crystal & space group & theory & result \\
\hline
Ca4 Mn4 O11 & #4 & r²SCAN+U & Bader volume averaged over Ca sites 11.3 Å^3; Bader volume averaged over Mn sites 8.1 Å^3; Bader volume averaged over O sites 12.2 Å^3 \\
Mg6InSn & P4/mmm & r²SCAN & Bader volume averaged over Mg sites 10.6 Å^3; Bader volume averaged over In sites 56.7 Å^3; Bader volume averaged over Sn sites 57.3 Å^3 \\
Au3In2Ga2 & C2/m & r²SCAN & Bader volume averaged over Au sites 24.2 Å^3; Bader volume averaged over In sites 20.3 Å^3; Bader volume averaged over Ga sites 16.2 Å^3 \\
Au2 Ni1 Zr6 & #189 & r²SCAN & Bader volume averaged over Zr sites 17.7 Å^3; Bader volume averaged over Ni sites 20.3 Å^3; Bader volume averaged over Au sites 28.0 Å^3 \\
As5 La7 Sb1 & #63 & r²SCAN+rVV10 & Bader volume averaged over La sites 25.5 Å^3; Bader volume averaged over Sb sites 48.4 Å^3; Bader volume averaged over As sites 35.5 Å^3 \\
ZrTa & P4/nmm & r²SCAN & Bader volume averaged over Zr sites 19.5 Å^3; Bader volume averaged over Ta sites 21.6 Å^3 \\
Ge3 Ir2 La3 & #63 & r²SCAN & Bader volume averaged over La sites 22.7 Å^3; Bader volume averaged over Ir sites 25.1 Å^3; Bader volume averaged over Ge sites 22.1 Å^3 \\
YbBr2 & Pbca & r²SCAN+rVV10 & Bader volume averaged over Yb sites 17.2 Å^3; Bader volume averaged over Br sites 34.3 Å^3 \\
Fe(SeO3)F & P21/c & r²SCAN+U & Bader volume averaged over Fe sites 7.6 Å^3; Bader volume averaged over Se sites 14.2 Å^3; Bader volume averaged over O sites 14.2 Å^3; Bader volume averaged over F sites 13.1 Å^3 \\
Nb1 Ni1 Pd1 & #59 & r²SCAN & Bader volume averaged over Nb sites 13.4 Å^3; Bader volume averaged over Ni sites 12.9 Å^3; Bader volume averaged over Pd sites 16.6 Å^3 \\
NaLa2GaS5 & Cmc21 & r²SCAN & Bader volume averaged over Na sites 8.3 Å^3; Bader volume averaged over La sites 20.9 Å^3; Bader volume averaged over Ga sites 12.4 Å^3; Bader volume averaged over S sites 28.1 Å^3 \\
Cr1 Rh7 & #225 & r²SCAN & Bader volume averaged over Cr sites 9.6 Å^3; Bader volume averaged over Rh sites 14.2 Å^3 \\
B10 Er3 Ni19 & #12 & r²SCAN & Bader volume averaged over Er sites 13.5 Å^3; Bader volume averaged over Ni sites 10.7 Å^3; Bader volume averaged over B sites 7.7 Å^3 \\
Nd3 Os1 & #62 & r²SCAN & Bader volume averaged over Nd sites 27.5 Å^3; Bader volume averaged over Os sites 35.8 Å^3 \\
Zr6AsSe2 & Pnnm & r²SCAN & Bader volume averaged over Zr sites 18.5 Å^3; Bader volume averaged over As sites 24.0 Å^3; Bader volume averaged over Se sites 23.9 Å^3 \\
YSn2Ge & P4/mmm & r²SCAN & Bader volume averaged over Y sites 16.4 Å^3; Bader volume averaged over Sn sites 26.9 Å^3; Bader volume averaged over Ge sites 25.3 Å^3 \\
Ag1 Rh3 Y4 & #123 & r²SCAN & Bader volume averaged over Y sites 15.2 Å^3; Bader volume averaged over Rh sites 26.2 Å^3; Bader volume averaged over Ag sites 28.0 Å^3 \\
In12GaSn3 & P4/mmm & r²SCAN & Bader volume averaged over In sites 25.7 Å^3; Bader volume averaged over Ga sites 23.0 Å^3; Bader volume averaged over Sn sites 28.8 Å^3 \\
H2 O4 P1 Tl1 & #2 & r²SCAN & Bader volume averaged over Tl sites 31.2 Å^3; Bader volume averaged over H sites 1.2 Å^3; Bader volume averaged over P sites 2.9 Å^3; Bader volume averaged over O sites 17.1 Å^3 \\
Mn2 Na3 Se6 Ta1 & #12 & r²SCAN & Bader volume averaged over Na sites 9.4 Å^3; Bader volume averaged over Mn sites 12.5 Å^3; Bader volume averaged over Ta sites 13.5 Å^3; Bader volume averaged over Se sites 33.4 Å^3 \\
B1 Pd6 Si1 Sr2 & #166 & r²SCAN & Bader volume averaged over Sr sites 17.8 Å^3; Bader volume averaged over Pd sites 20.5 Å^3; Bader volume averaged over Si sites 15.1 Å^3; Bader volume averaged over B sites 7.1 Å^3 \\
Cl8 Tl2 W1 & #12 & r²SCAN+rVV10 & Bader volume averaged over Tl sites 29.6 Å^3; Bader volume averaged over W sites 10.9 Å^3; Bader volume averaged over Cl sites 30.6 Å^3 \\
Ca1 La2 Te6 Y3 & #12 & r²SCAN+rVV10 & Bader volume averaged over Ca sites 14.7 Å^3; Bader volume averaged over La sites 24.9 Å^3; Bader volume averaged over Y sites 17.3 Å^3; Bader volume averaged over Te sites 42.4 Å^3 \\
O4 Pd1 Sc1 Zn1 & #15 & r²SCAN & Bader volume averaged over Zn sites 11.1 Å^3; Bader volume averaged over Pd sites 12.4 Å^3; Bader volume averaged over Sc sites 8.2 Å^3; Bader volume averaged over O sites 12.6 Å^3 \\
Ge2 Ni1 P3 & #44 & r²SCAN & Bader volume averaged over Ni sites 13.8 Å^3; Bader volume averaged over Ge sites 16.6 Å^3; Bader volume averaged over P sites 21.1 Å^3 \\
MgPtSe2 & Immm & r²SCAN+rVV10 & Bader volume averaged over Mg sites 6.1 Å^3; Bader volume averaged over Pt sites 25.2 Å^3; Bader volume averaged over Se sites 29.5 Å^3 \\
Ag1 In3 Mg4 & #123 & r²SCAN & Bader volume averaged over Mg sites 7.6 Å^3; Bader volume averaged over Ag sites 32.3 Å^3; Bader volume averaged over In sites 36.6 Å^3 \\
Bi1 La1 Pd1 & #186 & r²SCAN+rVV10 & Bader volume averaged over La sites 22.8 Å^3; Bader volume averaged over Pd sites 24.0 Å^3; Bader volume averaged over Bi sites 31.2 Å^3 \\
Ba2 S8 Sn3 & #12 & r²SCAN+rVV10 & Bader volume averaged over Ba sites 28.8 Å^3; Bader volume averaged over Sn sites 14.8 Å^3; Bader volume averaged over S sites 31.7 Å^3 \\
Np2 Rb3 S6 Y1 & #12 & r²SCAN+rVV10 & Bader volume averaged over Rb sites 27.6 Å^3; Bader volume averaged over Y sites 14.8 Å^3; Bader volume averaged over Np sites 21.4 Å^3; Bader volume averaged over S sites 32.8 Å^3 \\
Cs1 Ge1 I8 Mn2 & #12 & r²SCAN+U+rVV10 & Bader volume averaged over Cs sites 41.5 Å^3; Bader volume averaged over Mn sites 16.5 Å^3; Bader volume averaged over Ge sites 17.3 Å^3; Bader volume averaged over I sites 48.3 Å^3 \\
La3AgSnS7 & P63 & r²SCAN & Bader volume averaged over Ag sites 18.4 Å^3; Bader volume averaged over La sites 21.0 Å^3; Bader volume averaged over Sn sites 16.6 Å^3; Bader volume averaged over S sites 27.2 Å^3 \\